First-principles data

Task: estimate the TPSS result for cubic PbTiO3.
Answer: conventional cell volume 61.15 Å³, number of formula units Z 1 and volume per atom 12.23 Å³

Q: What does LAK give for ZrPtSi (P-62m)?
A: The conventional cell volume (Z = 3) is 151.1 Å³.

Q: What does MACE-MPA-0 (machine-learned potential) give for Sr2OsRhO6 (R-3)?
A: The conventional cell volume (hexagonal axes) is 384.5 Å³ and the number of formula units Z is 3.

Task: estimate the r²SCAN+rVV10 result for arsenopyrite-type RuAsS.
Answer: conventional cell volume (12 atoms) 193.3 Å³

Q: What does r²SCAN+D3(BJ)-ATM give for Sc2InN3 (Cmcm)?
A: The conventional cell volume is 281.4 Å³, the number of formula units Z is 4 and the volume per atom is 11.73 Å³.

Task: estimate the r²SCAN result for Zr5Ge2Bi2 (Cmce).
Answer: conventional cell volume (Z = 4) 797.0 Å³ and volume per atom 22.14 Å³

Q: What does r²SCAN give for HfRuGe (P-62m)?
A: The conventional cell volume (Z = 3) is 145.7 Å³.

Q: What does r²SCAN+D4 give for H2Cl2O5 (Cm)?
A: The conventional cell volume (18 atoms) is 246.8 Å³ and the volume per atom is 13.71 Å³.

Q: What does r²SCAN+rVV10 give for TaCo5Zn4 (P4/mmm)?
A: The conventional cell volume is 122.8 Å³ and the number of formula units Z is 1.

Q: What does SevenNet-l3i5 (machine-learned potential) give for CuZn3O4 (C2/m)?
A: The conventional cell volume is 164.6 Å³, the number of atoms in the cell is 16 and the volume per atom is 10.29 Å³.

Q: What does r²SCAN give for La2Zr3RuSn2 (P4/mmm)?
A: The conventional cell volume (16 atoms) is 424.5 Å³ and the volume per atom is 26.53 Å³.

Q: What does r²SCAN+D3(BJ) give for CdHg2Zn2Se5 (R3m)?
A: The conventional cell volume (hexagonal axes) is 784.0 Å³ and the number of atoms in the cell is 30.

Q: What does LAK give for Gd(NO3)(OH)2 (P2_1)?
A: The conventional cell volume (Z = 2) is 182.0 Å³ and the volume per atom is 10.11 Å³.

Task: estimate the LDA result for CdAgCu (I4mm).
Answer: conventional cell volume (6 atoms) 91.74 Å³ and volume per atom 15.29 Å³

Task: estimate the PBE result for Sr13Co2Al12 (C2/m).
Answer: conventional cell volume 1578 Å³ and number of formula units Z 2

Q: What does r²SCAN+U give for LiNi2O4 (I4_1/amd)?
A: The conventional cell volume (Z = 4) is 258.4 Å³ and the volume per atom is 9.230 Å³.

Q: What does PBEsol give for Pb2HgS3 (C2/m)?
A: The conventional cell volume is 293.6 Å³, the number of atoms in the cell is 12 and the volume per atom is 24.47 Å³.

Task: estimate the r²SCAN+rVV10 result for C16H15NO3 (P-1).
Answer: conventional cell volume (70 atoms) 647.5 Å³

Task: estimate the PET-OMat-S+D3(BJ) (machine-learned potential) result for SbTaBr8 (P2/m).
Answer: conventional cell volume 314.5 Å³, number of atoms in the cell 10 and volume per atom 31.45 Å³

Q: What does PET-OMat-S (machine-learned potential) give for ZrPd6In (P4/mmm)?
A: The conventional cell volume (Z = 1) is 131.2 Å³.

Q: What does r²SCAN+rVV10 give for NbCoP (Pnma)?
A: The conventional cell volume (12 atoms) is 150.2 Å³.

Task: estimate the r²SCAN result for A15 Mo3Si.
Answer: conventional cell volume 116.6 Å³, number of formula units Z 2 and volume per atom 14.57 Å³

Task: estimate the r²SCAN result for SrCa3Y2Hf8Cu3Te6 (I4/mmm).
Answer: conventional cell volume (Z = 4) 2359 Å³ and volume per atom 25.64 Å³

Q: What does PET-OMAD-S (machine-learned potential) give for LaPd (Cmcm) (remark: doubtful: it relaxed to a cell whose proportions differ from the given one's by over 8%)?
A: The conventional cell volume is 197.0 Å³ and the number of atoms in the cell is 8.

Task: estimate the r²SCAN+rVV10 result for La4SiPBr2 (P2/m).
Answer: conventional cell volume 234.7 Å³, number of formula units Z 1 and volume per atom 29.34 Å³

Task: estimate the SevenNet-0 (machine-learned potential) result for LiCo2Si (Fm-3m).
Answer: conventional cell volume (16 atoms) 164.4 Å³ and volume per atom 10.28 Å³

Q: What does PBEsol give for In5Al2GaSe8 (C2)?
A: The conventional cell volume (32 atoms) is 810.9 Å³.

Q: What does PET-OMat-S (machine-learned potential) give for Fe3S4 (P6_3/m)?
A: The conventional cell volume (14 atoms) is 222.7 Å³ and the volume per atom is 15.91 Å³.

Q: What does r²SCAN give for Sc2FeNiC (P4/mmm)?
A: The conventional cell volume (Z = 1) is 73.35 Å³.

Task: estimate the PBEsol result for TaNb3P4 (Cm).
Answer: conventional cell volume (16 atoms) 248.5 Å³

Q: What does r²SCAN give for Pb2Cd3Se3Te2 (R3m)?
A: The conventional cell volume (hexagonal axes, 30 atoms) is 1060 Å³ and the volume per atom is 35.32 Å³.

Task: estimate the PET-OMat-S (machine-learned potential) result for NaCl-type GdN.
Answer: conventional cell volume 124.2 Å³ and number of formula units Z 4